r2SCAN+rVV10 run on SeV2 [P4/nmm] (remark: the magnetic order is undecided) finished: net magnetic moment = 0.0 μB per atom
r2SCAN run on Ga3IrSc3 [C2/m] finished: unscreened plasma energy of free electrons = 3.07 eV, least unscreened plasma energy over polarisations = 1.57 eV, lowest plasmon = 14.55 eV, plasmonic quality −ε1/ε2 at 633 nm = 0.06, sunlight absorbed by an opaque piece = 44 %, daylight through a 10 nm film = 30 %